formula & symmetry & theory & minimum wavelength for anomalous GVD in a waveguide [nm] \\
\hline
lanthanum gold oxide LaAuO3 & No. 12 & MPB, on r2SCAN with the gap of HSE06 & 642 \\